Simulation summary

When Fe–Ni–B metallic glass (46 at.% Fe, 39 at.% Ni and 15 at.% B) is calculated with DFT (r2SCAN) (remark: a learned potential made the glass; some cells are partly ordered), the density d is 7.91 g/cc.
We ran DFT (r2SCAN) on Fe–Co–Hf–B metallic glass (62 at.% Fe, 7 at.% Co, 7 at.% Hf and 24 at.% B) (remark: a learned potential made the glass) and found that its density d is 8.30 g/cc.
We ran DFT (r2SCAN) on tantalum molybdenum oxide (TaMoO) (P2_1/c, no. 14) and found that its ρ_calc is 11.29 g/cc and its electronic density of states at the Fermi level N(E_F) is 0.36 per eV per atom.
When amorphous Ge44Sb14Se29Te13 is calculated with r2SCAN+rVV10 (remark: a learned potential made the glass), the volumetric mass density is 5.205 g/cc, the E-modulus is 32.246 GPa, the mean coordination is 3.043, the mean bond length ⟨d⟩ is 2.577 Å and the energy of formation ΔE_f is -0.022 eV atom⁻¹.
When silver vanadium oxide (AgV2O6) (P-1, no. 2) is calculated with r2SCAN+U, the ρ_calc is 4.87 g/cc.
We ran r2SCANh on Ag16Cu8OsO4(PO4)7 (P1) and found that its ρ_calc is 6.35 g/cc and its energy above the convex hull of competing phases is 106 meV/atom.
When Cl2F4K2Re (P2_1/m, no. 11) is calculated with DFT (r2SCAN), the ρ_calc is 2.95 g/cc, the energy above the convex hull of competing phases is 34 meV/atom and the E_coh per atom is 4.05 eV atom⁻¹.
We ran DFT (r2SCAN) on magnesium iron nickel antimonide (MgFe2Ni3Sb3) (I-4m2, no. 119) and found that its ρ_calc is 7.32 g/cc, its energy above the convex hull of competing phases is 57 meV/atom, its E_coh per atom is 3.83 eV atom⁻¹ and its electronic density of states at the Fermi level N(E_F) is 0.25 per eV per atom.
When Fe6HP2 (Fm-3m, no. 225) is calculated with DFT (r2SCAN), the ρ_calc is 6.79 g/cc, the energy above the convex hull of competing phases is 139 meV/atom, the E_coh per atom is 4.22 eV atom⁻¹ and the electronic density of states at the Fermi level N(E_F) is 0.49 per eV per atom.
When the Sc-Mg-Cu compound ScMg2Cu (I4/mmm, no. 139) is calculated with DFT (r2SCAN), the ρ_calc is 3.34 g/cc, the energy above the convex hull of competing phases is 17 meV/atom, the E_coh per atom is 2.96 eV atom⁻¹ and the electronic density of states at the Fermi level N(E_F) is 0.70 per eV per atom.
We ran r2SCAN+rVV10 on ordered CdSnAs1.5P0.5 (C2, no. 5) and found that its ρ_calc is 5.47 g/cc, its energy above the convex hull of competing phases is 2 meV/atom and its E_coh per atom is 2.95 eV atom⁻¹.
When magnesium palladium carbide (MgPdC) (P3, no. 143) is calculated with DFT (r2SCAN), the ρ_calc is 6.32 g/cc, the energy above the convex hull of competing phases is 187 meV/atom, the E_coh per atom is 4.77 eV atom⁻¹ and the electronic density of states at the Fermi level N(E_F) is 0.27 per eV per atom.